First-principles data

formula, space group, system, theory, "ZT_max (n-type, T = 900 K, κ_ph scaled from 300 K)"
Zr10Co9CuSn2Bi8, #81, temperature: 300, "derived from AMSET without the carriers' screening of phonons (r2SCAN's bands fitted to HSE06's, with spin-orbit coupling), and from the phonons' Boltzmann equation (r2SCAN)", 0.6